Simulation summary

| crystal | space group | method | result |
|---|---|---|---|
| K3SbS4 | Cmc21 | r2SCAN meta-GGA | highest phonon at Γ with LO-TO splitting 389 cm⁻¹ |
| tricopper nitride (Cu₃N) | Pm3̄m, #221 | r2SCAN+D3 | highest phonon at Γ with LO-TO splitting 696 cm⁻¹; LO phonon at Γ 696 cm⁻¹ |